According to HSE, holes in DyNiBi [F-43m] has a S (300 K, doping 1e+18 cm⁻³) of 424 μV/K, a S (300 K, doping 1e+19 cm⁻³) of 235 μV/K, a S (300 K, doping 1e+20 cm⁻³) of 81 μV/K and a S (300 K, doping 1e+21 cm⁻³) of 21 μV/K.
According to r2SCAN + spin-orbit coupling, electrons in CaHI [P4/nmm] has a S (300 K, doping 1e+18 cm⁻³) of -472 μV/K, a S (300 K, doping 1e+19 cm⁻³) of -277 μV/K, a S (300 K, doping 1e+20 cm⁻³) of -110 μV/K and a S (300 K, doping 1e+21 cm⁻³) of -41 μV/K.
According to r2SCAN + spin-orbit coupling, hole carriers in orthorhombic GaLaO3 [Pnma, orthorhombic] has a S (300 K, doping 1e+18 cm⁻³) of 767 μV/K, a S (300 K, doping 1e+19 cm⁻³) of 569 μV/K, a S (300 K, doping 1e+20 cm⁻³) of 373 μV/K and a S (300 K, doping 1e+21 cm⁻³) of 189 μV/K.
At the HSE06 + spin-orbit coupling level, conduction electrons in rhombohedral Ru3Nb2Ge2 [R3m, rhombohedral] shows a S (300 K, doping 1e+18 cm⁻³) of -446 μV/K, a S (300 K, doping 1e+19 cm⁻³) of -252 μV/K, a S (300 K, doping 1e+20 cm⁻³) of -88 μV/K and a S (300 K, doping 1e+21 cm⁻³) of -23 μV/K.
At the HSE06 + spin-orbit coupling level, hole carriers in monoclinic MoSr3O6 [P21/c, monoclinic] (remark: The holes are so heavy that they may hop rather than move in bands, which the calculation assumes) shows a S (300 K, doping 1e+18 cm⁻³) of 773 μV/K, a S (300 K, doping 1e+19 cm⁻³) of 574 μV/K, a S (300 K, doping 1e+20 cm⁻³) of 376 μV/K and a S (300 K, doping 1e+21 cm⁻³) of 178 μV/K.
According to HSE06 + spin-orbit coupling, hole carriers in orthorhombic In2Se3 [Imm2, orthorhombic] has a S (300 K, doping 1e+18 cm⁻³) of 575 μV/K, a S (300 K, doping 1e+19 cm⁻³) of 376 μV/K, a S (300 K, doping 1e+20 cm⁻³) of 181 μV/K and a S (300 K, doping 1e+21 cm⁻³) of 35 μV/K.
At the r2SCAN + spin-orbit coupling level, hole carriers in orthorhombic TaMg2N3 [Cmc21, orthorhombic] shows a S (300 K, doping 1e+18 cm⁻³) of 695 μV/K, a S (300 K, doping 1e+19 cm⁻³) of 497 μV/K, a S (300 K, doping 1e+20 cm⁻³) of 302 μV/K and a S (300 K, doping 1e+21 cm⁻³) of 126 μV/K.
At the HSE06 + spin-orbit coupling level, conduction electrons in monoclinic CdCu2GeSe3S [Cm, monoclinic] shows a S (300 K, doping 1e+18 cm⁻³) of -226 μV/K, a S (300 K, doping 1e+19 cm⁻³) of -79 μV/K and a S (300 K, doping 1e+20 cm⁻³) of -29 μV/K.
At the HSE06 + spin-orbit coupling level, hole carriers in monoclinic MgP4 [P21/c, monoclinic] shows a S (300 K, doping 1e+18 cm⁻³) of 441 μV/K, a S (300 K, doping 1e+19 cm⁻³) of 258 μV/K, a S (300 K, doping 1e+20 cm⁻³) of 151 μV/K and a S (300 K, doping 1e+21 cm⁻³) of 54 μV/K.
At the r2SCAN + spin-orbit coupling level, hole carriers in monoclinic BaGe2F6 [C2/c, monoclinic] shows a S (300 K, doping 1e+18 cm⁻³) of 622 μV/K, a S (300 K, doping 1e+19 cm⁻³) of 424 μV/K, a S (300 K, doping 1e+20 cm⁻³) of 231 μV/K and a S (300 K, doping 1e+21 cm⁻³) of 72 μV/K.
At the HSE06 + spin-orbit coupling level, conduction electrons in tetragonal WZn2MgN4 [I-42m, tetragonal] shows a S (300 K, doping 1e+18 cm⁻³) of -464 μV/K, a S (300 K, doping 1e+19 cm⁻³) of -270 μV/K, a S (300 K, doping 1e+20 cm⁻³) of -106 μV/K and a S (300 K, doping 1e+21 cm⁻³) of -45 μV/K.
According to r2SCAN + spin-orbit coupling, conduction electrons in trigonal Zn2GeF6 [P-31m, trigonal] has a S (300 K, doping 1e+18 cm⁻³) of -438 μV/K, a S (300 K, doping 1e+19 cm⁻³) of -245 μV/K, a S (300 K, doping 1e+20 cm⁻³) of -88 μV/K and a S (300 K, doping 1e+21 cm⁻³) of -22 μV/K.
According to r2SCAN + spin-orbit coupling, conduction electrons in hexagonal WZnN2 [P63mc, hexagonal] (remark: The undoped crystal's own electrons and holes change the coefficient by 10 μV/K or more up to 10²⁰ per cm³ at 300 K, up to 10²⁰ at 600 K and up to 10²⁰ at 900 K, and the second set's often at heavier doping and lower temperature too. Those values hang on the overlap, and on giving electrons and holes the same relaxation time. r2SCAN can close a real gap. HSE06 gives these bands a gap of 0.35 eV) has a S (300 K, doping 1e+18 cm⁻³) of -64 μV/K, a S (300 K, doping 1e+19 cm⁻³) of -80 μV/K, a S (300 K, doping 1e+20 cm⁻³) of -122 μV/K and a S (300 K, doping 1e+21 cm⁻³) of -47 μV/K.
At the HSE06 + spin-orbit coupling level, hole carriers in orthorhombic Ga2Se3 [Imm2, orthorhombic] shows a S (300 K, doping 1e+18 cm⁻³) of 547 μV/K, a S (300 K, doping 1e+19 cm⁻³) of 351 μV/K, a S (300 K, doping 1e+20 cm⁻³) of 169 μV/K and a S (300 K, doping 1e+21 cm⁻³) of 36 μV/K.
At the r2SCAN + spin-orbit coupling level, hole carriers in hexagonal Ca7H12Cl2 [P-6, hexagonal] (remark: The holes are so heavy that they may hop rather than move in bands, which the calculation assumes) shows a S (300 K, doping 1e+18 cm⁻³) of 759 μV/K, a S (300 K, doping 1e+19 cm⁻³) of 561 μV/K, a S (300 K, doping 1e+20 cm⁻³) of 362 μV/K and a S (300 K, doping 1e+21 cm⁻³) of 162 μV/K.
According to r2SCAN + spin-orbit coupling, holes in monoclinic GaAlO3 [C2/m] has a S (300 K, doping 1e+18 cm⁻³) of 706 μV/K, a S (300 K, doping 1e+19 cm⁻³) of 508 μV/K, a S (300 K, doping 1e+20 cm⁻³) of 314 μV/K and a S (300 K, doping 1e+21 cm⁻³) of 148 μV/K.
According to r2SCAN + spin-orbit coupling, hole carriers in monoclinic Ge3F8 [P21/c, monoclinic] has a S (300 K, doping 1e+18 cm⁻³) of 667 μV/K, a S (300 K, doping 1e+19 cm⁻³) of 469 μV/K, a S (300 K, doping 1e+20 cm⁻³) of 272 μV/K and a S (300 K, doping 1e+21 cm⁻³) of 93 μV/K.
According to HSE06 + spin-orbit coupling, electrons in MoO3 [Pc] has a S (300 K, doping 1e+18 cm⁻³) of -668 μV/K, a S (300 K, doping 1e+19 cm⁻³) of -470 μV/K, a S (300 K, doping 1e+20 cm⁻³) of -276 μV/K and a S (300 K, doping 1e+21 cm⁻³) of -112 μV/K.
At the r2SCAN + spin-orbit coupling level, electrons in TeO2 [C2/c] shows a S (300 K, doping 1e+18 cm⁻³) of -490 μV/K, a S (300 K, doping 1e+19 cm⁻³) of -295 μV/K, a S (300 K, doping 1e+20 cm⁻³) of -124 μV/K and a S (300 K, doping 1e+21 cm⁻³) of -49 μV/K.
According to r2SCAN + spin-orbit coupling, holes in MgHg3Se4 [I-42m] (remark: The undoped crystal's own electrons and holes change the coefficient by 10 μV/K or more up to 10¹⁹ per cm³ at 600 K and up to 10²⁰ at 900 K, and the second set's often at heavier doping and lower temperature too. Those values, of which some even have their sign reversed, hang on the gap, and on giving electrons and holes the same relaxation time. r2SCAN usually makes a gap too narrow. HSE06 gives these bands a gap of 0.69 eV) has a S (300 K, doping 1e+18 cm⁻³) of 504 μV/K, a S (300 K, doping 1e+19 cm⁻³) of 319 μV/K, a S (300 K, doping 1e+20 cm⁻³) of 144 μV/K and a S (300 K, doping 1e+21 cm⁻³) of 56 μV/K.
According to HSE06 + spin-orbit coupling, holes in TlSbF6 [R-3m] has a S (300 K, doping 1e+18 cm⁻³) of 766 μV/K, a S (300 K, doping 1e+19 cm⁻³) of 567 μV/K, a S (300 K, doping 1e+20 cm⁻³) of 369 μV/K and a S (300 K, doping 1e+21 cm⁻³) of 169 μV/K.
At the r2SCAN + spin-orbit coupling level, conduction electrons in rhombohedral Zr7Ca2O16 [R-3, rhombohedral] shows a S (300 K, doping 1e+18 cm⁻³) of -730 μV/K, a S (300 K, doping 1e+19 cm⁻³) of -531 μV/K, a S (300 K, doping 1e+20 cm⁻³) of -332 μV/K and a S (300 K, doping 1e+21 cm⁻³) of -130 μV/K.
According to r2SCAN + spin-orbit coupling, conduction electrons in cubic ZnTe [F-43m, cubic] has a S (300 K, doping 1e+18 cm⁻³) of -220 μV/K, a S (300 K, doping 1e+19 cm⁻³) of -75 μV/K and a S (300 K, doping 1e+20 cm⁻³) of -78 μV/K.
At the r2SCAN + spin-orbit coupling level, conduction electrons in tetragonal Lu2Si2O7 [P43212, tetragonal] shows a S (300 K, doping 1e+18 cm⁻³) of -400 μV/K, a S (300 K, doping 1e+19 cm⁻³) of -210 μV/K, a S (300 K, doping 1e+20 cm⁻³) of -66 μV/K and a S (300 K, doping 1e+21 cm⁻³) of -18 μV/K.
According to r2SCAN + spin-orbit coupling, conduction electrons in orthorhombic Rb3IO5 [Cmcm, orthorhombic] has a S (300 K, doping 1e+18 cm⁻³) of -428 μV/K, a S (300 K, doping 1e+19 cm⁻³) of -235 μV/K and a S (300 K, doping 1e+20 cm⁻³) of -82 μV/K.
At the r2SCAN + spin-orbit coupling level, hole carriers in rhombohedral BiLuO3 [R3c, rhombohedral] shows a S (300 K, doping 1e+18 cm⁻³) of 797 μV/K, a S (300 K, doping 1e+19 cm⁻³) of 598 μV/K, a S (300 K, doping 1e+20 cm⁻³) of 401 μV/K and a S (300 K, doping 1e+21 cm⁻³) of 207 μV/K.
At the r2SCAN + spin-orbit coupling level, hole carriers in orthorhombic ZnMg2O3 [Cmc21, orthorhombic] shows a S (300 K, doping 1e+18 cm⁻³) of 687 μV/K, a S (300 K, doping 1e+19 cm⁻³) of 489 μV/K, a S (300 K, doping 1e+20 cm⁻³) of 300 μV/K and a S (300 K, doping 1e+21 cm⁻³) of 162 μV/K.
According to r2SCAN + spin-orbit coupling, conduction electrons in tetragonal GaInCu2Se4 [I-42m, tetragonal] (remark: The undoped crystal's own electrons and holes change the coefficient by 10 μV/K or more up to 10¹⁸ per cm³ at 600 K and up to 10¹⁹ at 900 K, and the second set's often at heavier doping and lower temperature too. Those values hang on the gap, and on giving electrons and holes the same relaxation time. r2SCAN usually makes a gap too narrow. HSE06 gives these bands a gap of 0.78 eV) has a S (300 K, doping 1e+18 cm⁻³) of -116 μV/K and a S (300 K, doping 1e+19 cm⁻³) of -52 μV/K.
According to r2SCAN + spin-orbit coupling, electrons in AgInP2Se6 [P-31c] (remark: The undoped crystal's own electrons and holes change the coefficient by 10 μV/K or more up to 10¹⁸ per cm³ at 900 K, and the second set's often at heavier doping and lower temperature too. Those values hang on the gap, and on giving electrons and holes the same relaxation time. r2SCAN usually makes a gap too narrow. HSE06 gives these bands a gap of 1.42 eV) has a S (300 K, doping 1e+18 cm⁻³) of -302 μV/K, a S (300 K, doping 1e+19 cm⁻³) of -127 μV/K and a S (300 K, doping 1e+20 cm⁻³) of -36 μV/K.
According to HSE06 + spin-orbit coupling, hole carriers in monoclinic PtN2S2 [C2/m, monoclinic] has a S (300 K, doping 1e+18 cm⁻³) of 796 μV/K, a S (300 K, doping 1e+19 cm⁻³) of 598 μV/K, a S (300 K, doping 1e+20 cm⁻³) of 400 μV/K and a S (300 K, doping 1e+21 cm⁻³) of 200 μV/K.
At the HSE06 + spin-orbit coupling level, hole carriers in rhombohedral SnCaN2 [R-3m, rhombohedral] shows a S (300 K, doping 1e+18 cm⁻³) of 673 μV/K, a S (300 K, doping 1e+19 cm⁻³) of 475 μV/K, a S (300 K, doping 1e+20 cm⁻³) of 280 μV/K and a S (300 K, doping 1e+21 cm⁻³) of 116 μV/K.
According to r2SCAN + spin-orbit coupling, hole carriers in monoclinic Ca2Ba3Si2N6 [C2/c, monoclinic] has a S (300 K, doping 1e+18 cm⁻³) of 590 μV/K, a S (300 K, doping 1e+19 cm⁻³) of 392 μV/K and a S (300 K, doping 1e+20 cm⁻³) of 199 μV/K.